First-principles data

Within DFT-PBE, LuAgPF (R3m, #160) is found to have a volume of the conventional unit cell (hexagonal axes) of 204.4 Å³ and a number of atoms in the cell of 12. Within DFT-r2SCAN, GeBi<sub>3</sub>O<sub>7</sub> (C222<sub>1</sub>, #20) is found to have a volume of the conventional unit cell (Z = 4) of 603.6 Å³ and a volume per atom of 13.72 Å³. Within r²SCAN+rVV10, Ag<sub>2</sub>Be<sub>3</sub>Te<sub>4</sub> (P-4m2, #115) is found to have a volume of the conventional unit cell of 206.2 Å³ and a number of formula units Z of 1. Ca<sub>5</sub>Au<sub>2</sub> (C2/c, #15) was studied in r²SCAN+rVV10, where its volume of the conventional unit cell (28 atoms) equals 872.8 Å³ and its volume per atom equals 31.17 Å³. Mg2TeSO8 (P-4m2) was studied in DFT-PBEsol, where its volume of the conventional unit cell equals 275.8 Å³, its number of formula units Z equals 1 and its volume per atom equals 22.99 Å³. ordered Sn<sub>0.75</sub>Si<sub>0.25</sub> (P-4m2, #115) was studied in DFT-r2SCAN, where its volume of the conventional unit cell (4 atoms) equals 124.2 Å³ and its volume per atom equals 31.06 Å³. NbPd<sub>2</sub>Pt (I4/mmm, #139) was studied in BEEF-vdW, where its volume of the conventional unit cell equals 127.6 Å³ and its number of atoms in the cell equals 8. Within r²SCAN+U, RbAgMnI<sub>4</sub> (I-4, #82) is found to have a volume of the conventional unit cell of 601.7 Å³ and a number of formula units Z of 2.